DFT results

We ran r2SCAN on Nb2MoCu in No. 123 and found that its unscreened free-carrier plasma energy ħω_p is 5.20 eV, its smallest eigenvalue of the unscreened plasma frequency tensor is 5.06 eV, its lowest plasmon frequency is 12.62 eV, its negative of the ratio of the real to the imaginary part of the permittivity at 633 nm is 0.06, its solar absorptance of an opaque sample is 38 % and its luminous transmittance T_lum for a 10 nm thin film is 17 %.
We ran r2SCAN on GaAl5 in Cmmm and found that its unscreened free-carrier plasma energy ħω_p is 11.47 eV, its smallest eigenvalue of the unscreened plasma frequency tensor is 10.99 eV, its lowest plasmon frequency is 15.41 eV, its negative of the ratio of the real to the imaginary part of the permittivity at 633 nm is 1.7, its solar absorptance of an opaque sample is 10 % and its luminous transmittance T_lum for a 10 nm thin film is 6 %.
When Sc2PdSi3 in No. 191 is calculated with r2SCAN, the unscreened free-carrier plasma energy ħω_p is 3.35 eV, the lowest plasmon frequency is 16.15 eV, the solar absorptance of an opaque sample is 48 %, the luminous transmittance T_lum for a 10 nm thin film is 23 %, the width of the hyperbolic frequency range is 0.00 eV and the average interband ε₂ between 800 and 2500 nm is 22.
When IrCu4Zn in No. 65 is calculated with r2SCAN, the unscreened free-carrier plasma energy ħω_p is 5.31 eV, the smallest eigenvalue of the unscreened plasma frequency tensor is 4.99 eV, the negative of the ratio of the real to the imaginary part of the permittivity at 633 nm is 0.18, the solar absorptance of an opaque sample is 36 %, the luminous transmittance T_lum for a 10 nm thin film is 20 % and the width of the hyperbolic frequency range is 0.00 eV.
We ran r2SCAN on Y3ZrAl8 in No. 156 and found that its unscreened free-carrier plasma energy ħω_p is 3.08 eV, its smallest eigenvalue of the unscreened plasma frequency tensor is 2.70 eV, its lowest plasmon frequency is 14.81 eV, its solar absorptance of an opaque sample is 42 %, its luminous transmittance T_lum for a 10 nm thin film is 18 % and its width of the hyperbolic frequency range is 0.00 eV.
We ran r2SCAN on Mg8Pt2Ge in No. 71 and found that its unscreened free-carrier plasma energy ħω_p is 4.96 eV, its smallest eigenvalue of the unscreened plasma frequency tensor is 4.50 eV, its lowest plasmon frequency is 13.17 eV, its negative of the ratio of the real to the imaginary part of the permittivity at 633 nm is 0.27, its solar absorptance of an opaque sample is 35 % and its luminous transmittance T_lum for a 10 nm thin film is 24 %.
When MnPd2Ag in No. 123 is calculated with r2SCAN, the unscreened free-carrier plasma energy ħω_p is 5.95 eV, the smallest eigenvalue of the unscreened plasma frequency tensor is 5.87 eV, the solar absorptance of an opaque sample is 40 %, the luminous transmittance T_lum for a 10 nm thin film is 18 %, the width of the hyperbolic frequency range is 0.00 eV and the average interband ε₂ between 800 and 2500 nm is 9.2.
When Au4Ga3 in No. 139 is calculated with r2SCAN, the unscreened free-carrier plasma energy ħω_p is 5.86 eV, the smallest eigenvalue of the unscreened plasma frequency tensor is 4.10 eV, the lowest plasmon frequency is 10.88 eV, the negative of the ratio of the real to the imaginary part of the permittivity at 633 nm is 0.70, the solar absorptance of an opaque sample is 27 % and the luminous transmittance T_lum for a 10 nm thin film is 18 %.
We ran r2SCAN on Pd5PtAg4 in No. 123 and found that its unscreened free-carrier plasma energy ħω_p is 5.98 eV, its smallest eigenvalue of the unscreened plasma frequency tensor is 5.00 eV, its lowest plasmon frequency is 22.65 eV, its negative of the ratio of the real to the imaginary part of the permittivity at 633 nm is 0.61, its solar absorptance of an opaque sample is 32 % and its luminous transmittance T_lum for a 10 nm thin film is 29 %.
We ran r2SCAN on Sc4OsGa3 in P4/mmm and found that its unscreened free-carrier plasma energy ħω_p is 3.34 eV, its smallest eigenvalue of the unscreened plasma frequency tensor is 3.08 eV, its lowest plasmon frequency is 14.37 eV, its solar absorptance of an opaque sample is 46 %, its luminous transmittance T_lum for a 10 nm thin film is 16 % and its width of the hyperbolic frequency range is 0.00 eV.
When IrZnSn4 in No. 12 is calculated with r2SCAN, the unscreened free-carrier plasma energy ħω_p is 4.11 eV, the smallest eigenvalue of the unscreened plasma frequency tensor is 2.63 eV, the lowest plasmon frequency is 13.98 eV, the solar absorptance of an opaque sample is 37 %, the luminous transmittance T_lum for a 10 nm thin film is 14 % and the width of the hyperbolic frequency range is 0.00 eV.
When YPu3O8 in No. 166 is calculated with r²SCAN+U, the unscreened free-carrier plasma energy ħω_p is 1.12 eV, the lowest plasmon frequency is 0.44 eV, the interband absorption onset energy is 0.70 eV, the transparency bandwidth above the plasmon resonance is 0.26 eV, the solar absorptance of an opaque sample is 81 % and the luminous transmittance T_lum for a 10 nm thin film is 73 %.